Calculated properties

[rigid-ion Morse (force field)] ZrAl2BaO6 in R32, #155: volume of the conventional unit cell (hexagonal axes) = 327.7 Å³, number of atoms in the cell = 30, volume per atom = 10.92 Å³
[rigid-ion Morse (force field)] tetragonal SrZrO3 in I4/mcm: volume of the conventional unit cell = 282.4 Å³, number of atoms in the cell = 20